{"formula": "YNi2P2", "sg": "P4/nmm", "xc": "r²SCAN", "volume of the unit cell [Å³]": 141.8, "number of formula units Z": 2, "volume per atom [Å³]": 14.18}
{"formula": "PtCuAl2", "sg": "P3m1", "xc": "optB88-vdW", "volume of the unit cell [Å³]": 59.92, "number of formula units Z": 1}
{"formula": "HfIn2N2", "sg": "Pm", "xc": "rVV10", "volume of the unit cell [Å³]": 171.4, "number of atoms in the cell": 10}
{"formula": "InGaAl3N5", "sg": "Imm2", "xc": "GGA-PBEsol", "volume of the unit cell [Å³]": 230.9, "number of formula units Z": 2, "volume per atom [Å³]": 11.54}
{"formula": "HfNb2Ru3N6", "sg": "P312", "xc": "MACE-MPA-0 (machine-learned potential)", "volume of the unit cell [Å³]": 125.4, "number of formula units Z": 1, "volume per atom [Å³]": 10.45}
{"formula": "ZrTaAu", "sg": "P4/nmm", "xc": "GGA-PBEsol", "volume of the unit cell (Z = 2) [Å³]": 112.0}
{"formula": "Mg6Ag2Pd", "sg": "P-3m1", "xc": "GGA-PBEsol", "volume of the unit cell [Å³]": 165.8, "number of formula units Z": 1}
{"formula": "In3AlP3Sb", "sg": "Pmm2", "xc": "r2SCAN50", "volume of the unit cell [Å³]": 205.3, "number of formula units Z": 1, "volume per atom [Å³]": 25.66}
{"formula": "Ra3Ti2O7", "sg": "I4/mmm", "xc": "r²SCAN", "volume of the unit cell (Z = 2) [Å³]": 362.4}
{"formula": "PdNiSn", "sg": "P4/nmm", "xc": "MACE-MPA-0 (machine-learned potential)", "volume of the unit cell [Å³]": 97.96, "number of formula units Z": 2, "volume per atom [Å³]": 16.33}
{"formula": "CdSn4Te5", "sg": "I4", "xc": "GGA-PBEsol", "volume of the unit cell [Å³]": 604.0, "number of formula units Z": 2, "volume per atom [Å³]": 30.20}
{"formula": "In3GaP2Sb2", "sg": "Cm", "xc": "SG4", "volume of the unit cell [Å³]": 449.2, "number of formula units Z": 2}
{"formula": "Bi2SbGaTe6", "sg": "Cm", "xc": "rev-vdW-DF2", "volume of the unit cell (Z = 2) [Å³]": 651.1, "volume per atom [Å³]": 32.55}
{"formula": "Lu2O2Se", "sg": "P-3m1", "xc": "GGA-PBEsol", "volume of the unit cell [Å³]": 79.40, "number of atoms in the cell": 5}
{"formula": "NiPt2Se3", "sg": "P42/mbc", "xc": "r²SCAN", "volume of the unit cell [Å³]": 914.9, "number of formula units Z": 8, "volume per atom [Å³]": 19.06}
{"formula": "CoBe2", "sg": "I4/mmm", "xc": "r²SCAN", "volume of the unit cell [Å³]": 49.80, "number of formula units Z": 2, "volume per atom [Å³]": 8.300}
{"formula": "Cu3NbTe4", "sg": "P3m1", "xc": "r2SCAN+rVV10", "volume of the unit cell [Å³]": 194.9, "number of atoms in the cell": 8}
{"formula": "Ca2LaY", "sg": "P4mm", "xc": "r²SCAN", "volume of the unit cell [Å³]": 156.3, "number of atoms in the cell": 4, "volume per atom [Å³]": 39.07}
{"formula": "TiWGe2Si2", "sg": "F222", "xc": "r²SCAN", "volume of the unit cell (24 atoms) [Å³]": 350.6}
{"formula": "K2FeNpO6", "sg": "Fm-3m", "xc": "r2SCAN+U", "volume of the unit cell [Å³]": 532.0, "number of formula units Z": 4}
{"formula": "CrMnIrGe", "sg": "F-43m", "xc": "r²SCAN", "volume of the unit cell (Z = 4) [Å³]": 218.9}
{"formula": "B4 ZnO", "xc": "r²SCAN", "volume of the unit cell (Z = 2) [Å³]": 47.24, "volume per atom [Å³]": 11.81}
{"formula": "CaY2Te3", "sg": "P-3m1", "xc": "rMS-RPBEl", "volume of the unit cell (6 atoms) [Å³]": 184.4}
{"formula": "La5YO8(NO3)2", "sg": "P-1", "xc": "r²SCAN", "volume of the unit cell (Z = 2) [Å³]": 705.3}
{"formula": "SrSiF6", "sg": "P4_2/mcm", "xc": "r²SCAN", "volume of the unit cell [Å³]": 200.8, "number of formula units Z": 2, "volume per atom [Å³]": 12.55}
{"formula": "Ni3Sn2Bi2", "sg": "Cm", "xc": "GGA-PBEsol", "volume of the unit cell [Å³]": 265.1, "number of atoms in the cell": 14, "volume per atom [Å³]": 18.94}
{"formula": "TiNb2C2", "sg": "C2/m", "xc": "r²SCAN", "volume of the unit cell (Z = 4) [Å³]": 255.8}
{"formula": "Fr2Na2TeSe", "sg": "Imma", "xc": "r²SCAN", "volume of the unit cell (24 atoms) [Å³]": 924.4}
{"formula": "PbCdO2", "sg": "Pmma", "xc": "PBE+D3(BJ)", "volume of the unit cell [Å³]": 125.7, "number of formula units Z": 2, "volume per atom [Å³]": 15.71}
{"formula": "YCr4Mn4Fe4", "sg": "I4/mmm", "xc": "GGA-PBE", "volume of the unit cell [Å³]": 322.4, "number of atoms in the cell": 26}
{"formula": "Sr2FeOsO6", "sg": "P4/mmm", "xc": "PET-OMat-S (machine-learned potential)", "volume of the unit cell (10 atoms) [Å³]": 126.1}
{"formula": "KAu3SnSi2Te6", "sg": "P312", "xc": "r2SCAN+rVV10", "volume of the unit cell (Z = 1) [Å³]": 404.9}